Within r2SCAN+rVV10, the interface between Sb(0001) and ZrC(001) is found to have a work of separation of 0.710 J/m², a work of adhesion (at most twice the metal's surface energy) of 0.601 J/m², a contact angle of 0 degrees and a spacing of 2.71 Å.
Within r2SCAN+rVV10, the interface between K(110) and N-terminated tungsten carbide-type TaN(10−12) is found to have a work of separation of 1.49 J/m², a work of adhesion (at most twice the metal's surface energy) of 0.26 J/m², a contact angle of 0 degrees and a spacing of 0.97 Å.